Calculated properties

| formula | symmetry | case | method | remark | result |
|---|---|---|---|---|---|
| triclinic Fe₂PdS₄ | P1̄ | - | r²SCAN+rVV10 | - | atomic volume 21.4 Å³ per atom |
| Pt2ZnIn2 | P-3m1 | - | r2SCAN | - | E_form -0.59 eV atom⁻¹ |
| Mg4HfN4 | Pnnm | - | r²SCAN+rVV10 | - | net magnetic moment μ 0.00 μ_B/atom |
| trigonal Li₂N₂Ti | P3̄m1 | - | PBEsol | without LO-TO splitting | highest optical phonon frequency at Γ 688 cm⁻¹ |
| tetragonal BiCuGdO₄ | I4mm | - | r²SCAN+U+rVV10 | - | number of 5d electrons per gadolinium atom in filled states 1.2; occupied Gd 5d band centre relative to the VBM -3.16 eV; number of 4f electrons per gadolinium atom in filled states 7.1; occupied Gd 4f band centre relative to the VBM -2.53 eV; number of 6s electrons per bismuth atom in filled states 1.8; occupied Bi 6s band centre relative to the VBM -8.13 eV |
| tetragonal Ag₂GeMnS₄ | I4̄ | - | HSE06, on the structure from r²SCAN | - | high-frequency relative permittivity 5.71 |
| tetragonal C₂HfZr | P4/mmm | evaluated at temperature T = 600 K | r2SCAN | metallic, and in good metals electrons carry most of the heat; by r2SCAN, their part is 44 W/(m K) at 300 K; the lattice part leaves out scattering by electrons, so may be too high | phonon thermal conductivity along the a axis 20 W/(m K); κL,b 20 W/(m K); c-axis lattice thermal conductivity 15 W/(m K) |
| cubic spinel In₂S₄Zn | - | sulfur self-interstitial (Sᵢ) | HSE06 | further charges may be stable | E(+4/+2) - E_VBM 0.32 eV; E_CBM - E(+4/+2) 2.04 eV; E(+2/0) - E_VBM 0.91 eV; E_CBM - E(+2/0) 1.45 eV |
| hexagonal CdSSeZn | P6̄m2 | - | PET-MAD-S 1.6 (machine-learned potential) | without LO-TO splitting | highest optical phonon frequency at Γ 266 cm⁻¹ |
| triclinic C₂₂H₁₆Cd₂N₆O₈ | P1̄ | - | r²SCAN+rVV10 | - | C45 -3.9 GPa; C46 2.6 GPa; C56 -1.6 GPa |
| tetragonal AuNaSnZn₂ | I4mm | - | PBEsol | without LO-TO splitting | highest optical phonon frequency at Γ 180 cm⁻¹ |
| tetragonal BaGe₂LaRu₂ | P4mm | - | r2SCAN | - | E_form -0.61 eV atom⁻¹ |
| rhombohedral AsBiY₂ | R3̄m | - | r²SCAN+rVV10 | - | unscreened Drude plasma frequency ħω_p 2.37 eV; lowest principal unscreened plasma frequency 2.23 eV; lowest plasmon frequency 15.60 eV; solar absorptivity of the opaque material 61 %; fraction of daylight transmitted by a 10-nm-thick film 41 %; bandwidth of hyperbolic dispersion 0.00 eV |
| Tl4CdPu3O12 | Im-3m | - | r²SCAN+U | - | number of 6d electrons per plutonium atom in filled states 1.7; occupied Pu 6d band centre relative to the VBM -4.14 eV; number of 5f electrons per plutonium atom in filled states 4.7; occupied Pu 5f band centre relative to the VBM -2.14 eV; number of 2p electrons per oxygen atom in filled states 4.6; occupied O 2p band centre relative to the VBM -2.64 eV |
| trigonal Ba₃Fe₂O₉Ru | P3̄m1 | - | r2SCAN | - | E_form -2.18 eV atom⁻¹ |
| tetragonal BaMn₂P₂ (101) surface | I4/mmm | outermost layer P, subsurface Mn, from the bulk band edges | r2SCAN | - | conduction band minimum below the vacuum level 3.97 eV |